Computed values

1. IrPt2Cu (space group R-3m): r2SCAN E_above_hull 106 meV atom⁻¹, atomization energy per atom 5.61 eV atom⁻¹, total DOS at the Fermi energy 0.99 per eV per atom, unrenormalised electronic heat capacity coefficient 9.36 mJ/(mol K²), ρ_calc 18.9 g/cm³, formation energy E_f calculated with spin–orbit coupling (SOC) -0.014 eV atom⁻¹
2. ZrSnO4 (space group P2_1/c): PET-OMAD-S (machine-learned potential) softest optical mode frequency at q = 0 (negative if unstable) 73.61 cm⁻¹, linear CTE α_avg (300 K) 3.517 10⁻⁶/K, Grüneisen coefficient at a temperature of 300 K 0.775, heat capacity at 300 K under constant pressure 116.28 J/(mol K), third-law entropy at 298.15 K 116.04 J/(mol K)
3. La3AlCrSe7 (space group P1): r²SCAN+rVV10 constant-volume heat capacity at 50 K 115 J/(mol K), constant-volume heat capacity at 100 K 211 J/(mol K), constant-volume heat capacity at 200 K 269 J/(mol K), constant-volume heat capacity at 298 K 284 J/(mol K), constant-volume heat capacity at 600 K 295 J/(mol K), constant-volume heat capacity at 1000 K 298 J/(mol K)
4. mixed-valence perovskite CsAuI3: r²SCAN+rVV10 S_vib at 50 K 87.5 J/(mol K), S_vib at 100 K 159.0 J/(mol K), S_vib at 200 K 240.5 J/(mol K), S_vib at 298 K 289.5 J/(mol K), S_vib at 600 K 376.0 J/(mol K), S_vib at 1000 K 439.5 J/(mol K)